Calculated properties

r²SCAN+rVV10 gives KMo₄S₈ (space group P1̄) a calculated density of 3.88 g/cc, an energy relative to competing phases of 67 meV atom⁻¹, a cohesive energy per atom of 4.78 eV/atom and an electronic DOS g(EF) of 0.16 per eV per atom. r²SCAN gives LaTaO4 (space group P2/c) a calculated density of 7.69 g/cc, an energy relative to competing phases of -54 meV atom⁻¹ and a cohesive energy per atom of 7.39 eV/atom. r²SCAN gives SrEuTe2 (space group R-3m) a calculated density of 5.61 g/cc, an energy relative to competing phases of 5 meV atom⁻¹ and a cohesive energy per atom of 4.13 eV/atom. r²SCAN+rVV10 gives cubic perovskite Br₃RbSn (space group Pm3̄m) a calculated density of 3.87 g/cc, an energy relative to competing phases of 61 meV atom⁻¹ and a cohesive energy per atom of 3.02 eV/atom. r²SCAN gives HgLiO₄V (space group Cmcm) a calculated density of 5.84 g/cc, an energy relative to competing phases of 24 meV atom⁻¹ and a cohesive energy per atom of 4.49 eV/atom. r²SCAN+rVV10 gives CsNiI3 (space group Pm-3m) a calculated density of 5.51 g/cc, an energy relative to competing phases of 73 meV atom⁻¹ and a cohesive energy per atom of 2.86 eV/atom. r²SCAN gives Mg6Ni16P7 (space group Fm-3m) a calculated density of 6.36 g/cc, an energy relative to competing phases of 22 meV atom⁻¹, a cohesive energy per atom of 4.27 eV/atom and an electronic DOS g(EF) of 0.39 per eV per atom. r²SCAN+rVV10 predicts that Ba4PtHg3 (space group P4/mmm) has a calculated density of 8.55 g/cc, an energy relative to competing phases of 31 meV atom⁻¹, a cohesive energy per atom of 2.79 eV/atom and an electronic DOS g(EF) of 0.69 per eV per atom. r²SCAN predicts that CaCsFeTe₃ (space group Cmcm) has a calculated density of 4.45 g/cc, an energy relative to competing phases of 53 meV atom⁻¹ and a cohesive energy per atom of 3.42 eV/atom. r²SCAN predicts that LaNi2Si (space group R-3m) has a calculated density of 6.80 g/cc, a cohesive energy per atom of 5.14 eV/atom and an electronic DOS g(EF) of 0.57 per eV per atom. r²SCAN gives BCoW₄ (space group I422) a calculated density of 16.88 g/cc, an energy relative to competing phases of 152 meV atom⁻¹, a cohesive energy per atom of 7.16 eV/atom and an electronic DOS g(EF) of 0.56 per eV per atom. r²SCAN+rVV10 predicts that Bi₃FISn (space group P3̄m1) has a calculated density of 7.58 g/cc, an energy relative to competing phases of 92 meV atom⁻¹, a cohesive energy per atom of 2.90 eV/atom and an electronic DOS g(EF) of 0.10 per eV per atom. r²SCAN predicts that CdCu (space group Fd3̄m) has a calculated density of 9.21 g/cc, a cohesive energy per atom of 2.35 eV/atom and an electronic DOS g(EF) of 0.251 per eV per atom. r²SCAN predicts that AuCaMg (space group Pnma) has a calculated density of 6.15 g/cc, an energy relative to competing phases of -47 meV atom⁻¹, a cohesive energy per atom of 3.09 eV/atom and an electronic DOS g(EF) of 0.47 per eV per atom. r²SCAN gives AgGdH₆Ir (space group F4̄3m) a calculated density of 8.82 g/cc, a cohesive energy per atom of 3.44 eV/atom and an electronic DOS g(EF) of 0.30 per eV per atom. r²SCAN gives Be₂LaMn₂ (space group I4/mmm) a calculated density of 5.14 g/cc, a cohesive energy per atom of 3.50 eV/atom and an electronic DOS g(EF) of 0.565 per eV per atom. r²SCAN+rVV10 gives BiBrLa₄O₄ (space group C2/m) a calculated density of 6.79 g/cc and a cohesive energy per atom of 6.41 eV/atom. r²SCAN gives Cu₂MnSe₄Sn (space group I4̄) a calculated density of 5.40 g/cc, an energy relative to competing phases of 10 meV atom⁻¹ and a cohesive energy per atom of 3.54 eV/atom. When Cu2MnSe4Sn (tetragonal, I-42m) is measured, the density is 5.42 g/cm³ (X-ray density). r²SCAN predicts that Zr13Ni3Cu17Al (space group P1) has a calculated density of 7.68 g/cc, an energy relative to competing phases of 25 meV atom⁻¹, a cohesive energy per atom of 4.87 eV/atom and an electronic DOS g(EF) of 0.73 per eV per atom. r²SCAN predicts that O₅Pr₂Si (space group P2₁/c) has a calculated density of 5.71 g/cc and an energy relative to competing phases of -61 meV atom⁻¹. r²SCAN+U+rVV10 predicts that Br₆MnNiRb₂ (space group I4/m) has a calculated density of 4.49 g/cc. r²SCAN+rVV10 gives Cs₂GdInSe₄ (space group I4̄2m) a calculated density of 5.28 g/cc, an energy relative to competing phases of 130 meV atom⁻¹ and a cohesive energy per atom of 3.87 eV/atom. GGA-PBE gives cubic antiperovskite BiNSr₃ a calculated density of 5.58 g/cc and a cohesive energy per atom of 3.40 eV/atom. r²SCAN gives In₂MgPt (space group Cmcm) a calculated density of 9.00 g/cc, a cohesive energy per atom of 3.59 eV/atom and an electronic DOS g(EF) of 0.34 per eV per atom. r²SCAN predicts that LaPdSb (space group P6₃/mmc) (NM calculation) has a calculated density of 7.95 g/cc, a cohesive energy per atom of 4.79 eV/atom and an electronic DOS g(EF) of 0.178 per eV per atom. r²SCAN+rVV10 predicts that Ac₂MgTe₇ (space group Cmmm) has a calculated density of 6.90 g/cc, an energy relative to competing phases of 49 meV atom⁻¹, a cohesive energy per atom of 3.88 eV/atom and an electronic DOS g(EF) of 0.17 per eV per atom. GGA-PBEsol predicts that CaO₃ (space group Pmm2) has a calculated density of 3.423 g/cc, a mean NN distance of 1.964 Å, a unit-cell edge length a of 3.499 Å, a unit-cell parameter b of 3.784 Å, a cell parameter along the c axis of 3.227 Å and a mean first-shell distance at the O site of 2.056 Å. r²SCAN gives spinel CdIn₂O₄ (space group Fd3̄m) a calculated density of 6.93 g/cc, an energy relative to competing phases of -17 meV atom⁻¹ and a cohesive energy per atom of 4.16 eV/atom. Experiment gives it a density of 6.92 g/cm³ (spinel, powder). r²SCAN+rVV10 gives FeI₄Th₄ (space group C2/m) a calculated density of 7.74 g/cc, an energy relative to competing phases of 190 meV atom⁻¹ and a cohesive energy per atom of 4.67 eV/atom. r²SCAN+rVV10 gives BiKS₄Th (space group Cmc2₁) a calculated density of 5.22 g/cc, an energy relative to competing phases of 80 meV atom⁻¹ and a cohesive energy per atom of 4.62 eV/atom. r²SCAN+D4 gives Cl₈NOSb (space group C2) a calculated density of 2.48 g/cc and an energy relative to competing phases of 96 meV atom⁻¹. r²SCAN predicts that BeHf₄N₅ (space group R3m) has a calculated density of 11.75 g/cc, an energy relative to competing phases of 151 meV atom⁻¹, a cohesive energy per atom of 6.96 eV/atom and an electronic DOS g(EF) of 0.23 per eV per atom.